With HSE12, we obtain for HfCuGa2 in Cmcm a volume of the unit cell (16 atoms) of 254.5 Å³.
With r2SCAN+rVV10, we obtain for AgRhS2 in R-3m a volume of the unit cell (hexagonal axes, Z = 3) of 228.6 Å³.
With PBEsol+D4, we obtain for AgSbF4 in P4/mmm a volume of the unit cell (Z = 1) of 85.71 Å³.
With r²SCAN, we obtain for La4Pd2O in I4/mmm a volume of the unit cell (14 atoms) of 366.7 Å³ and a volume per atom of 26.19 Å³.
Calculations on pyrite-type silicon diphosphide with GGA-PBEsol yield a volume of the unit cell of 184.6 Å³, a number of formula units Z of 4 and a volume per atom of 15.38 Å³.
With HSE, we obtain for Y3ScO6 in R-3 a volume of the unit cell (hexagonal axes, Z = 6) of 842.1 Å³.
Calculations on V2S3 (vanadium sesquisulfide) in R-3c with HSE yield a volume of the unit cell (hexagonal axes) of 450.0 Å³ and a number of atoms in the cell of 30.
With r²SCAN, we obtain for La4CoBi in C2/m a volume of the unit cell (24 atoms) of 741.6 Å³.
Calculations on Fe3Co in Cmmm with GGA-PBEsol yield a volume of the unit cell of 87.49 Å³ and a number of atoms in the cell of 8.
With MACE-MPA-0 (machine-learned potential), we obtain for InGaSeTe in Ima2 a volume of the unit cell of 472.3 Å³, a number of atoms in the cell of 16 and a volume per atom of 29.52 Å³.
With PET-OMat-S (machine-learned potential), we obtain for ScSnSbTe4 in F222 a volume of the unit cell of 917.2 Å³, a number of atoms in the cell of 28 and a volume per atom of 32.76 Å³.
Calculations on HfNb2C3 in P-3m1 with r²SCAN yield a volume of the unit cell (6 atoms) of 69.78 Å³ and a volume per atom of 11.63 Å³.
With r²SCAN, we obtain for beta-tungsten diphosphide a volume of the unit cell (Z = 4) of 177.5 Å³.
Calculations on RbMg4P2As in P4/mmm with PET-OMat-S (machine-learned potential) yield a volume of the unit cell (Z = 1) of 203.6 Å³.
Calculations on Ti2Si3C5 in P3m1 with GGA-PBE yield a volume of the unit cell (10 atoms) of 115.5 Å³.
Calculations on BAlAsSb in Pmm2 with GGA-PBE yield a volume of the unit cell (Z = 1) of 84.93 Å³.
Calculations on HgIn4As4S in R3m with HISS yield a volume of the unit cell (hexagonal axes, Z = 3) of 823.7 Å³.
With GGA-PBE, we obtain for PbSiF6 (lead fluosilicate) in I-4 a volume of the unit cell (Z = 2) of 248.3 Å³.
Calculations on Ba in Im-3m with r²SCAN yield a volume of the unit cell of 130.2 Å³ and a number of atoms in the cell of 2.
Calculations on Ba2MnPt3 in P63/mmc with r2SCAN+rVV10 yield a volume of the unit cell of 259.1 Å³ and a number of atoms in the cell of 12.
With r2SCAN+rVV10, we obtain for Hf2Pt2SnGe in P-4m2 a volume of the unit cell of 120.5 Å³, a number of formula units Z of 1 and a volume per atom of 20.09 Å³.
Calculations on AgCNS in P63mc with GGA-PBE yield a volume of the unit cell (Z = 2) of 189.5 Å³ and a volume per atom of 23.68 Å³.
Calculations on ordered Mg0.75Zn0.25O in I4/mmm with r²SCAN yield a volume of the unit cell (16 atoms) of 149.9 Å³.
Calculations on GaB2F7 in P1 with r2SCAN+rVV10 yield a volume of the unit cell (10 atoms) of 132.0 Å³.
Calculations on TeI (tellurium(I) iodide) in C2/m with r2SCAN+D4 yield a volume of the unit cell (Z = 8) of 659.8 Å³.
With GGA-PBEsol, we obtain for V4S3O3 in C2 a volume of the unit cell (20 atoms) of 277.7 Å³.
Calculations on Mn4Al3In in I4/mmm with GGA-PBEsol yield a volume of the unit cell of 218.8 Å³ and a number of formula units Z of 2.
With r²SCAN, we obtain for CaTl2SiSe4 in I-42m a volume of the unit cell of 452.9 Å³, a number of atoms in the cell of 16 and a volume per atom of 28.31 Å³.
Calculations on InGa3N2As2 in R3m with PET-MAD-S 1.6 (machine-learned potential) yield a volume of the unit cell (hexagonal axes) of 425.8 Å³ and a number of atoms in the cell of 24.
Calculations on CsNiAs2Te7 in C2 with MACE-MPA-0 (machine-learned potential) (remark: doubtful: it relaxed to a cell whose proportions differ from the given one's by over 8%) yield a volume of the unit cell of 782.3 Å³ and a number of formula units Z of 2.
With r²SCAN, we obtain for Tl2TiTa2WO11 in C2/c a volume of the unit cell (68 atoms) of 837.1 Å³ and a volume per atom of 12.31 Å³.
Calculations on zincblende cadmium(II) sulfide in F-43m with GGA-PBE yield a volume of the unit cell of 208.7 Å³ and a number of formula units Z of 4.